orthorhombic Ba$_4$Ir (Cmmm)
functional: r2SCAN+rVV10
first-neighbor distance r(Ba–Ir): 2.94 Å

AuTe2S (P-1), at 300 K
functional: r2SCAN+rVV10
remark: metallic, and in good metals electrons carry most of the heat; the lattice part leaves out scattering by electrons, so may be too high
κ$_L$ ∥ a (within one 100 nm grain): 1.4 W m-1 K-1
κ$_L$ along b in a single 100 nm grain: 0.84 W m-1 K-1
lattice thermal conductivity κ$_L$ of an individual 100 nm crystallite along the c axis: 0.49 W m-1 K-1

Ba2Ag4Sn5 (Immm)
functional: r2SCAN
Bader volume averaged over Ba sites: 27.8 Å^3
Bader volume averaged over Ag sites: 23.3 Å^3
Bader volume averaged over Sn sites: 29.8 Å^3

Al2S3 (R-3c)
functional: r2SCAN
volume per atom: 17 A^3/atom

orthorhombic TeSeO$_4$ (Pmmn)
functional: r2SCAN+rVV10 shifted to the HSE06 gap
long-wavelength refractive index: 2.10
electronic dielectric constant: 4.43
refractive index at 589 nm: 2.18
optical anisotropy Δn in the long-wavelength limit: 0.315
birefringence Δn at 589 nm: 0.363
ν$_d$: 20

rhombohedral CaRh$_{12}$B$_6$ (R$\bar{3}$m)
functional: r2SCAN
Bader volume averaged over Ca sites: 14.0 Å^3
Bader volume averaged over Rh sites: 14.9 Å^3
Bader volume averaged over B sites: 7.5 Å^3

Ca2PN3 (Cmce), at 300 K
functional: r2SCAN
cubic anharmonic force as a percentage of the harmonic force at classical thermal displacements: 14
percent 4-phonon contribution to τ⁻¹ of heat-carrying phonons: 7
wave-like tunneling share of κ$_L$ in percent: 6

hexagonal Zr$_5$Nb (P$\bar{6}$2m)
functional: r2SCAN
principal EFG component V$_{zz}$ at the Nb site: 1.98 ×10²¹ V/m²
EFG asymmetry parameter η at the Nb site: 0.00
abs(C$_Q$) for Nb: 15.4 MHz
highest nuclear quadrupole resonance frequency of niobium: 2.56 MHz

orthorhombic Ba$_2$Sn (Pnma), Sb$_{Sn}$ defect, at the allowed chemical potentials that minimize its formation energy
functional: r2SCAN with HSE06 band edges
remark: further charges may be stable
formation energy in the +1 charge state with the Fermi level at the valence band maximum: -0.27 eV
formation energy in the 0 charge state with the Fermi level at the valence band maximum: 0.09 eV

monoclinic La$_7$Ir$_5$ (C2/m)
functional: r2SCAN
formation energy: -0.7 eV atom⁻¹

hexagonal Gd$_3$FeAlS$_7$ (P6$_3$)
functional: r2SCAN
average on-site harmonic force constant for gadolinium: 113 N/m
average on-site harmonic force constant for iron: 69 N/m
average on-site harmonic force constant for aluminum: 219 N/m
average on-site harmonic force constant for sulfur: 121 N/m

monoclinic Sc$_4$ZrRh (C2/m)
functional: r2SCAN
G-modulus: 40.7 GPa
Young's modulus: 104 GPa
Poisson's coefficient ν: 0.27
ρ: 4.77 g/cm^3
modulus of hydrostatic compression: 74.6 GPa
universal elastic anisotropy index: 0.19